DFT results

crystal & symmetry & method & remark & result \\
\hline
Ge₅HfN₈ & I4̄ & PET-OMat-S (machine-learned potential) & - & unit cell volume 346.0 Å³; number of formula units Z 2 \\
W₂MnB₂ (tungsten manganese boride) & P4/mbm & r2SCAN & - & unit-cell volume (Z = 2) 106.1 Å³; volume per atom 10.61 Å³ \\
intermetallic V₅Pd & Cmmm & MEAM (force field) & doubtful: it relaxed to a cell whose proportions differ from the given one's by over 8% & conventional cell volume 169.4 Å³; number of atoms in the cell 12 \\
PbCaHf₂O₆ (lead calcium hafnium oxide) & P4/mmm & r²SCAN+rVV10 & - & unit cell volume 137.4 Å³; number of formula units Z 1 \\
CaPb₂Br₂Cl₄ & Cm & vdW-DF-C09 & - & unit cell volume (Z = 2) 522.2 Å³ \\
Ge₉Si & R3m & LDA & - & volume of the conventional unit cell (hexagonal axes) 660.7 Å³; number of formula units Z 3 \\
MnSe & P63mc & HSE06 & not the ground state & unit-cell volume (Z = 2) 106.0 Å³ \\
AgScSeS & R3m & PBEsol & - & volume of the unit cell (hexagonal axes, 12 atoms) 236.9 Å³ \\
ScSeBr & Pmmn & HSEsol & - & conventional cell volume (Z = 2) 166.3 Å³; volume per atom 27.71 Å³ \\
Ga₄VO₈ (gallium vanadium oxide) & C2/m & r²SCAN+U & - & unit cell volume 286.0 Å³; number of formula units Z 2 \\
LiHgAsS₄ & I4̄ & r²SCAN+rVV10 & - & unit-cell volume (14 atoms) 334.3 Å³ \\
NaKNb₂O₆ (sodium potassium niobium oxide) & R3 & SevenNet-l3i5 (machine-learned potential) & - & unit cell volume (hexagonal axes) 400.8 Å³; number of formula units Z 3 \\
Al2S2Te & I41md & PET-MAD-S 1.6 (machine-learned potential) & - & volume of the unit cell (20 atoms) 514.8 Å³; volume per atom 25.74 Å³ \\
Zr₂Si₅C₇ & R3m & PBEsol & - & conventional cell volume (hexagonal axes) 499.8 Å³; number of atoms in the cell 42 \\
Zn₂AuRe₂SbO₁₄ & P3̄1c & r²SCAN+rVV10 & - & volume of the unit cell (Z = 2) 533.6 Å³; volume per atom 13.34 Å³ \\
δ-MoN & P63mc & MACE-MPA-0 (machine-learned potential) & - & unit cell volume 159.1 Å³; number of formula units Z 8; volume per atom 9.944 Å³ \\
CaAuAs (calcium gold arsenide) & P6₃mc & r²SCAN-L & - & conventional cell volume 135.1 Å³; number of atoms in the cell 6 \\
AgCu₂TaTe₂S₂ & Cmm2 & r2SCAN & - & cell volume 412.3 Å³; number of atoms in the cell 16 \\
Ti2InN & P63/mmc & r2SCAN & - & conventional cell volume 114.4 Å³; number of atoms in the cell 8 \\
Cd₄ZnS₃Se₂ & R3m & r2SCAN & - & conventional cell volume (hexagonal axes) 767.1 Å³; number of formula units Z 3 \\
Ba₂LuTaO₆ (barium lutetium tantalum oxide) & Fm3̄m & PBE & - & cell volume (Z = 4) 602.4 Å³ \\
La₂Zn₂O₂Te₂Se & I4̄m2 & r2SCAN & - & unit cell volume 424.1 Å³; number of atoms in the cell 18; volume per atom 23.56 Å³ \\
LuGa₃O₆ (lutetium gallium oxide) & R3 & r2SCAN & - & conventional cell volume (hexagonal axes, 30 atoms) 315.6 Å³; volume per atom 10.52 Å³ \\
intermetallic WPt₄ & I4/m & HSE06 & - & volume of the conventional unit cell 150.6 Å³; number of atoms in the cell 10; volume per atom 15.06 Å³ \\
Th₂AsO₅F & P1̄ & r²SCAN+rVV10 & - & volume of the conventional unit cell 281.7 Å³; number of formula units Z 2; volume per atom 15.65 Å³ \\
Ge & - & WC & - & unit cell volume (8 atoms) 184.1 Å³ \\
Bi₂SeTe₂ & R3̄m & PBE+D3(BJ) & - & unit-cell volume (hexagonal axes) 475.6 Å³; number of formula units Z 3 \\
Ag₂ZnGeTe₄ & I4̄2m & BEEF-vdW & - & unit-cell volume (Z = 2) 520.2 Å³ \\
LiRh2Ge & Fm-3m & r2SCAN & - & volume of the unit cell (16 atoms) 201.2 Å³ \\
GeBi₄S₇ & Cm & rev-vdW-DF2 & - & cell volume V 597.3 Å³; number of formula units Z 2 \\
Li₄Y₃Mg₂Si₅ (lithium yttrium magnesium silicide) & Immm & PBE & - & cell volume 521.6 Å³; number of formula units Z 2; volume per atom 18.63 Å³ \\
Y₃Sc₃Zn₂N₂ (yttrium scandium zinc nitride) & R3̄m & PET-OMat-S (machine-learned potential) & - & conventional cell volume (hexagonal axes) 1165 Å³; number of atoms in the cell 60 \\